DFT results

r2SCAN predicts that the 155Gd Mössbauer spectrum of Gd$_{3}$P$_{4}$Pd$_{7}$ [C2/m, #12] has a mean IS (vs. SmPd$_{3}$ source) of 0.50 mm/s.